DFT results

* orthorhombic AgNb₁₄O₃₆ (#71): DFT-r2SCAN calculated band gap 0.00 eV
* WMoS2Se2 (P2/m): PBEsol+DMFT largest lasting moment of a d shell in the paramagnet 0.000 μB, largest instantaneous moment of a d shell 1.728 μB
* tetragonal SrAu₂Al₂(100) slab (#129), 8.9 Å slab: r2SCAN+SOC surface energy 1.00 J/m2
* orthorhombic La₄Ni₂C₅ (#25): DFT-r2SCAN shear modulus 49.3 GPa, Young's modulus 128 GPa, Poisson ratio 0.30, density 6.52 g/cm³, hydrostatic bulk modulus 104 GPa, universal anisotropy index 0.26
* orthorhombic La₆PtZn₅ (#65): DFT-r2SCAN mean Bader basin volume (La) 24.7 Å³, mean Bader basin volume (Pt) 32.2 Å³, mean Bader basin volume (Zn) 26.6 Å³
* SrMoFeP2 (I-4m2): DFT-HSE06 formation energy -0.72 eV/atom
* tetragonal W₂CrRh₉ (#123): DFT-r2SCAN states at the Fermi level per eV per atom of its element (W 5d) 0.41, states at the Fermi level per eV per atom of its element (Cr 3d) 1.42, states at the Fermi level per eV per atom of its element (Rh 4d) 0.64
* monoclinic SrMo₃O₆(PO₄)₂ (#11): r2SCAN+U highest phonon frequency 1213 cm-1, highest longitudinal phonon frequency at gamma 1213 cm-1, mean phonon frequency 449 cm-1, Debye temperature of the mean phonon frequency 861 K, widest phonon gap 42 cm-1, zero point energy 83.5 meV/atom
* orthorhombic YGe(111) on an orthorhombic YSi(111) substrate, fit 2: r2SCAN+rVV10 work of separation 2.17 J/m², shortest distance across 2.60 Å, contact potential 0.0980 eV
* orthorhombic SrAg₂ (#74): DFT-r2SCAN states at the Fermi level per eV per atom of its element (Sr 4d) 0.44, states at the Fermi level per eV per atom of its element (Ag 4d) 0.024
* orthorhombic Pb₃VCl₈ (#21): r2SCAN+U+rVV10 electron density of states mass 0.52 m_e, effective density of conduction states at 300 K 9.4e+18 per cm³, distance to the next conduction band of its spin 0.20 eV, distance to the conduction bottom of the other spin 0.02 eV, hole mass 3.3 m_e, hole density of states mass 2.6 m_e
* monoclinic Li₃PSSe₃ (#8): DFT-PBEsol mean distance from the Li site to its 4 nearest neighbours 2.522 Å